Computed values

* ordered In<sub>0.5</sub>Ga<sub>0.5</sub>S in P-6m2: PBE+D4 cell volume 188.7 Å³, number of atoms in the cell 8
* MgKP in P4/nmm: r²SCAN cell volume (Z = 2) 149.6 Å³, volume per atom 24.94 Å³
* orthorhombic MgGeN2 in Pna21: r²SCAN cell volume (16 atoms) 187.8 Å³
* zinc(II) oxide in P4<sub>2</sub>/mnm: PBE cell volume 103.9 Å³, number of formula units Z 4
* NaIrS2 in R-3m: r²SCAN cell volume (hexagonal axes) 213.0 Å³, number of atoms in the cell 12, volume per atom 17.75 Å³
* platinum in Fm-3m: PBE cell volume 62.39 Å³, number of atoms in the cell 4, volume per atom 15.60 Å³
* HfMn6GaSn5 in P-6m2: r²SCAN cell volume (13 atoms) 233.9 Å³
* SnGe4Si7 in P3m1: PBEsol cell volume (12 atoms) 264.0 Å³, volume per atom 22.00 Å³